| formula | symmetry | method | result |
|---|---|---|---|
| Cs2LaLuS4 | P-3m1 | r2SCAN+rVV10 | electrons per atom (filled shells, Lu 4f) 14; band centre from the valence band top (filled shells, Lu 4f) -3.66 eV; electrons per atom (filled shells, S 3p) 4.9; band centre from the valence band top (filled shells, S 3p) -1.23 eV |
| La5Ni2Sn | I4/mcm | DFT-r2SCAN | electrons per atom (filled shells, Sn 5s) 1.3; band centre from the Fermi level (filled shells, Sn 5s) -7.17 eV; electrons per atom (filled shells, Sn 5p) 3.0; band centre from the Fermi level (filled shells, Sn 5p) -1.79 eV |
| AcRuPN | P4/nmm | DFT-r2SCAN | electrons per atom (filled shells, P 3p) 2.8; band centre from the Fermi level (filled shells, P 3p) -5.64 eV; electrons per atom (filled shells, N 2p) 3.9; band centre from the Fermi level (filled shells, N 2p) -4.17 eV |
| BiGeF5 | P1 | DFT-r2SCAN | electrons per atom (filled shells, Ge 4p) 1.0; band centre from the valence band top (filled shells, Ge 4p) -2.95 eV; electrons per atom (filled shells, F 2p) 5.6; band centre from the valence band top (filled shells, F 2p) -3.53 eV |
| norrishite (KLiMn2Si4O12) | - | r2SCAN+U | electrons per atom (filled shells, K 3p) 6.0; band centre from the valence band top (filled shells, K 3p) -13.16 eV; electrons per atom (filled shells, Mn 3d) 4.9; band centre from the valence band top (filled shells, Mn 3d) -2.95 eV; electrons per atom (filled shells, Si 3p) 0.9; band centre from the valence band top (filled shells, Si 3p) -6.45 eV |
| Y6C3OS2 | C2/m | DFT-r2SCAN | electrons per atom (filled shells, S 3p) 4.7; band centre from the Fermi level (filled shells, S 3p) -3.98 eV |
| La4Zn3In | R-3m | DFT-r2SCAN | electrons per atom (filled shells, La 5d) 2.5; band centre from the Fermi level (filled shells, La 5d) -1.58 eV; electrons per atom (filled shells, La 4f) 0.1; band centre from the Fermi level (filled shells, La 4f) -0.94 eV; electrons per atom (filled shells, Zn 3d) 9.9; band centre from the Fermi level (filled shells, Zn 3d) -7.18 eV |
| Mn3IBr7 | Cm | r2SCAN+U+rVV10 | electrons per atom (filled shells, Mn 3d) 5.2; band centre from the Fermi level (filled shells, Mn 3d) -3.86 eV; electrons per atom (filled shells, I 5p) 5.3; band centre from the Fermi level (filled shells, I 5p) -1.97 eV; electrons per atom (filled shells, Br 4p) 5.4; band centre from the Fermi level (filled shells, Br 4p) -2.21 eV |
| Sc3PdC4 | Immm | DFT-r2SCAN | electrons per atom (filled shells, Sc 3d) 1.8; band centre from the Fermi level (filled shells, Sc 3d) -3.15 eV; electrons per atom (filled shells, Pd 4d) 8.8; band centre from the Fermi level (filled shells, Pd 4d) -4.60 eV; electrons per atom (filled shells, C 2p) 3.3; band centre from the Fermi level (filled shells, C 2p) -4.66 eV |
| LaY3O6 | Ia-3 | DFT-r2SCAN | electrons per atom (filled shells, La 5d) 1.2; band centre from the valence band top (filled shells, La 5d) -2.00 eV; electrons per atom (filled shells, La 4f) 0.3; band centre from the valence band top (filled shells, La 4f) -0.89 eV; electrons per atom (filled shells, Y 4d) 1.2; band centre from the valence band top (filled shells, Y 4d) -1.89 eV |
| Ba3ScU2O9 | Cm | r2SCAN+U | electrons per atom (filled shells, U 5f) 2.7; band centre from the valence band top (filled shells, U 5f) -2.37 eV; electrons per atom (filled shells, O 2p) 4.9; band centre from the valence band top (filled shells, O 2p) -4.41 eV |
| TiMo2Se2S4 | P3m1 | r2SCAN+rVV10 | electrons per atom (filled shells, Ti 3d) 2.8; band centre from the Fermi level (filled shells, Ti 3d) -2.50 eV; electrons per atom (filled shells, Mo 4d) 5.1; band centre from the Fermi level (filled shells, Mo 4d) -3.63 eV; electrons per atom (filled shells, Se 4p) 4.4; band centre from the Fermi level (filled shells, Se 4p) -2.85 eV |